DFT results

[r2SCAN] Sr2RuAuZn6 in No. 12: unit-cell volume = 443.6 Å³, number of atoms in the cell = 20
[PET-OMat-S (machine-learned potential)] TiIrNiGe in No. 119: volume of the conventional unit cell (8 atoms) = 110.2 Å³
[optB86b-vdW] NaGeN in No. 62: cell volume V = 185.9 Å³, number of atoms in the cell = 12
[HSE06] Ta2V2CN in No. 164: unit cell volume = 72.37 Å³, number of formula units Z = 1
[r2SCAN+rVV10] BaSn12Te13 in No. 148: conventional cell volume (hexagonal axes, 78 atoms) = 2546 Å³
[PBEsol] ZnHf2In3 in P2/m: volume of the conventional unit cell (Z = 1) = 119.5 Å³
[r2SCAN] IrRhAgGa in No. 216: conventional cell volume (Z = 4) = 234.2 Å³
[r2SCAN] Mo5Mn in No. 123: volume of the unit cell (Z = 1) = 91.50 Å³, volume per atom = 15.25 Å³